First-principles data

Pt6FeY [P4/mmm] was studied in r2SCAN meta-GGA, where its mean interband ε2 from 800 to 2500 nm equals 40.